| Formula | Space group | Theory | E$_{g}$^dir (QSGW) [eV] |
|---|---|---|---|
| mercury cadmium selenide Hg$_{3}$CdSe$_{4}$ | Pmn2$_{1}$ | QSGW | 0.51 |